First-principles data

ordered PbZr₀.₆Ti₀.₄O₃ in Cm, No. 8 was studied in DFT (r2SCAN), where its calculated band gap of the nonpolar reference structure equals 2.83 eV.
Within DFT (r2SCAN), BiInO₃ in R3c, No. 161 is found to have a calculated band gap of the nonpolar reference structure of 2.37 eV.
Within DFT (r2SCAN), Bi₇Ta₃O₁₈ in P1, No. 1 is found to have a calculated band gap of the nonpolar reference structure of 2.86 eV.
PdO₂ in P6₃mc, No. 186 was studied in r2SCAN+rVV10, where its calculated band gap of the nonpolar reference structure equals 1.24 eV.
Within r2SCAN+rVV10, ordered MgTe₀.₂Se₀.₈ in P3m1, No. 156 is found to have a calculated band gap of the nonpolar reference structure of 1.92 eV.
Within r2SCAN+rVV10, TeSe₂ in C2, No. 5 is found to have a calculated band gap of the nonpolar reference structure of 0.37 eV.
α′-Ga₂S₃ in Cc, No. 9 was studied in DFT (r2SCAN), where its calculated band gap of the nonpolar reference structure equals 2.67 eV.
Na₂Cu(OH)₄ in Pna2₁, No. 33 was studied in DFT (r2SCAN), where its calculated band gap of the nonpolar reference structure equals 1.78 eV.
polar LiOsO₃ was studied in DFT (r2SCAN), where its calculated band gap of the nonpolar reference structure equals 0.53 eV.